Simulation summary

CoTaB in P-62m by DFT (r2SCAN) → magnetic moment per formula unit 0.00 μB
Nb2YO5N in P1 by hybrid DFT (HSE06) → magnetic moment per formula unit 0.00 μB
Rb2CoCl4 in Pnma by r2SCAN+U+rVV10 → magnetic moment per formula unit 0.00 μB
Co7TaO12 in P1 by r2SCAN+U → magnetic moment per formula unit 2.0 μB
ZrAu2PtO5 in P-1 by DFT (r2SCAN) → magnetic moment per formula unit 0.00 μB
Fe2LuBaO5 in P4/mmm by DFT (r2SCAN) (remark: another spin order may be lower) → magnetic moment per formula unit 8.80 μB
ThCuTlTe3 in Cmcm by r2SCAN+rVV10 → magnetic moment per formula unit 0.00 μB
PtFeTa4 in P4/mcc by DFT (r2SCAN) → magnetic moment per formula unit 0.76 μB
HgMn3Te4 in Pm by TM (remark: not the ground state) → magnetic moment per formula unit 14.99 μB
Hf23GaN12 in Pmm2 by DFT (r2SCAN) → magnetic moment per formula unit 0.00 μB
VAg3 in I4/mmm by HISS (remark: not the ground state) → magnetic moment per formula unit 3.67 μB
FeNi3 in R-3m by optB86b-vdW → magnetic moment per formula unit 4.20 μB
Ni4Co2FeMn in Pmm2 by DFT (PBEsol) (remark: another spin order may be lower) → magnetic moment per formula unit 10.34 μB
Li4Ge in I4/m by r2SCAN+rVV10 → magnetic moment per formula unit 0.00 μB
Al2MgO4 in I41/amd by DFT (r2SCAN) → magnetic moment per formula unit 0.00 μB
NiSiSe in P213 by DFT (r2SCAN) → magnetic moment per formula unit 0.00 μB
Eu2AsBr in R-3m by r2SCAN+rVV10 → magnetic moment per formula unit 14.0 μB
Al3Pd3Y2Ca in Amm2 by r2SCAN+rVV10 → magnetic moment per formula unit 0.00 μB
Cr2BaO4 in Pmmn by r2SCAN+U → magnetic moment per formula unit 0.00 μB
CaFeOS in Cmc21 by r2SCAN+rVV10 → magnetic moment per formula unit 0.00 μB
Sc5Bi4Se in I4/mmm by DFT (r2SCAN) → magnetic moment per formula unit 0.00 μB
AgBr5Cl4 in I4/m by r2SCAN+rVV10 → magnetic moment per formula unit 0.00 μB
LaAu2 in P6/mmm by DFT (r2SCAN) → magnetic moment per formula unit 0.00 μB
FeKCs2F6 in Fm-3m by DFT (r2SCAN) (remark: the magnetic order is undecided) → magnetic moment per formula unit 5.0 μB
Ca3Hg3Sb4 in Cm by DFT (r2SCAN) → magnetic moment per formula unit 0.00 μB
CdEu in Pnma by DFT (r2SCAN) (remark: another spin order may be lower) → magnetic moment per formula unit 7.68 μB
Sn3Sc7N2 in I4/mmm by DFT (r2SCAN) → magnetic moment per formula unit 0.00 μB
V7NiCu8O32 in Cm by r2SCAN+U+rVV10 → magnetic moment per formula unit 0.00 μB
Heusler InAu2Pr by DFT (PBEsol) (remark: other calculations of this phase find no net moment) → magnetic moment per formula unit 2.16 μB
WHfMn2O8 in Cmmm by PBEsol+SOC (remark: not the ground state) → magnetic moment per formula unit 8.00 μB
VMgAs2O7 in P21/c by r2SCAN+U → magnetic moment per formula unit 1.00 μB
Nb2RuO6 in P21212 by DFT (r2SCAN) → magnetic moment per formula unit 0.00 μB